DFT results

Li4Mn9Fe2GeO16 (P-4m2)
functional: r2SCAN+U
volume of the unit cell: 394.2 Å³
number of formula units Z: 1

IrSbAs (P21/c)
functional: r2SCAN+rVV10
volume of the unit cell: 236.6 Å³
number of formula units Z: 4

Pd4GeSi (P4/mmm)
functional: MACE-MPA-0 (machine-learned potential)
volume of the unit cell: 97.68 Å³
number of formula units Z: 1

copper tantalum sulfide Cu2TaS4 (P-42m)
functional: r2SCAN+rVV10
volume of the unit cell: 149.2 Å³
number of formula units Z: 1
volume per atom: 21.31 Å³

β-indium monoselenide
functional: r2SCAN+D3(BJ)
volume of the unit cell (Z = 4): 237.5 Å³

Re2O7 (rhenium heptoxide) (Cmc21)
functional: DFT-r2SCAN
volume of the unit cell (36 atoms): 478.1 Å³

MAX-phase chromium aluminum carbide
functional: DFT-PBEsol
volume of the unit cell (Z = 2): 86.24 Å³

Sc-Hf-Rh compound Sc3HfRh4 (R-3m)
functional: DFT-r2SCAN
volume of the unit cell (hexagonal axes): 402.5 Å³
number of atoms in the cell: 24
volume per atom: 16.77 Å³

niobium indium boride Nb2InB2 (Cmmm)
functional: PET-MAD-S 1.6 (machine-learned potential)
volume of the unit cell: 137.0 Å³
number of formula units Z: 2

PtS2 (platinum disulfide) (R-3m)
functional: MACE-MPA-0+D3(BJ) (machine-learned potential)
volume of the unit cell (hexagonal axes, Z = 6): 330.3 Å³
volume per atom: 18.35 Å³

lanthanum zirconium niobium oxide LaZrNbO6 (P-31c)
functional: DFT-PBEsol
volume of the unit cell: 254.8 Å³
number of formula units Z: 2

Mg-Au-Sn compound Mg2Au8Sn (Immm)
functional: DFT-r2SCAN
volume of the unit cell (Z = 2): 404.6 Å³

magnesium platinum oxide MgPt3O8 (R-3m)
functional: rVV10
volume of the unit cell (hexagonal axes, Z = 3): 437.5 Å³

Mg-Hg compound MgHg2 (I4/mmm)
functional: DFT-r2SCAN
volume of the unit cell: 130.4 Å³
number of atoms in the cell: 6

CaO2 (calcium peroxide) (Pna21)
functional: DFT-PBEsol
volume of the unit cell: 147.3 Å³
number of atoms in the cell: 12

stannite Cu2ZnGeSe4 (I-42m)
functional: MS2
volume of the unit cell (Z = 2): 343.8 Å³

titanium gallium nitride Ti2GaN (R-3m)
functional: DFT-r2SCAN
volume of the unit cell (hexagonal axes): 155.0 Å³
number of atoms in the cell: 12

3R-molybdenum diselenide (R3m)
functional: rVV10
volume of the unit cell (hexagonal axes): 191.6 Å³
number of atoms in the cell: 9

L12 PtNi3 (Pm-3m)
functional: EAM (force field)
volume of the unit cell: 45.80 Å³
number of formula units Z: 1

WO2 (tungsten dioxide) (Fm-3m)
functional: PET-OMAD-S (machine-learned potential)
volume of the unit cell: 116.7 Å³
number of formula units Z: 4

barium copper antimonide BaCu2Sb2 (P4/nmm)
functional: DFT-r2SCAN
volume of the unit cell: 236.2 Å³
number of formula units Z: 2
volume per atom: 23.62 Å³

Cu-Zn-Al compound Cu4ZnAl (C2/m)
functional: DFT-r2SCAN
remark: doubtful: it relaxed to a cell whose proportions differ from the given one's by over 8%
volume of the unit cell: 146.6 Å³
number of atoms in the cell: 12

yttrium scandium indium nitride YScIn2N4 (I-4m2)
functional: DFT-r2SCAN
volume of the unit cell (16 atoms): 207.0 Å³

GeSiO4 (C2)
functional: SevenNet-0 (machine-learned potential)
volume of the unit cell: 387.4 Å³
number of formula units Z: 4